DFT results

Task: estimate the r²SCAN result for Zr₄CoAg (P4/mmm).
Answer: bulk modulus 111 GPa

Q: What does r2SCAN+rVV10 with HSE06 band edges give for As on Ge's site in GeS2 (P42/nmc) (in the growth that favours it most)?
A: The formation energy with Fermi level in mid gap is 1.21 eV.